We ran r2SCAN meta-GGA on SnPb5Te6 [P-31m] (remark: without LO-TO splitting) and found that its ω_max(Γ) is 108 cm^-1.
When Cu4O10Se3 [P-1] is calculated with r2SCAN meta-GGA (remark: without LO-TO splitting), the ω_max(Γ) is 828 cm^-1.
We ran Stillinger-Weber (force field) on Hg2Cd5S6Se [Imm2] (+2% [100] uniaxial strain) (remark: without LO-TO splitting) and found that its ω_max(Γ) is 379 cm^-1.
When H9Si3N [P-1] is calculated with r2SCAN+rVV10 (remark: without LO-TO splitting), the ω_max(Γ) is 2232 cm^-1.
When Tl2B12H12 [Fm-3] is calculated with r2SCAN meta-GGA (remark: without LO-TO splitting), the ω_max(Γ) is 2578 cm^-1.
When AlB2-type hafnium diboride [P6/mmm] is calculated with r2SCAN meta-GGA (remark: without LO-TO splitting), the ω_max(Γ) is 816 cm^-1.
We ran DFT (PBEsol) on Au2Nb3 [I4/mmm] (-1.2% (001) biaxial strain) (remark: without LO-TO splitting) and found that its ω_max(Γ) is 250 cm^-1.
When Al2Cu3Mo [P4/mmm] is calculated with HSE06 hybrid DFT (remark: without LO-TO splitting), the ω_max(Γ) is 288 cm^-1.
We ran HSE06 hybrid DFT on K2Na2SnO4 [C2/m] (on the lattice of K2Na2PbO4) (remark: without LO-TO splitting) and found that its ω_max(Γ) is 516 cm^-1.
We ran MACE-MPA-0 (machine-learned potential) on EuBi2O4I [P4/mmm] (remark: without LO-TO splitting) and found that its ω_max(Γ) is 469 cm^-1.
We ran MACE-MPA-0 (machine-learned potential) on SnZnPb2Te4 [R-3m] (remark: without LO-TO splitting) and found that its ω_max(Γ) is 134 cm^-1.
When WNb3B4 [Cm] is calculated with HSE06 hybrid DFT (remark: without LO-TO splitting), the ω_max(Γ) is 653 cm^-1.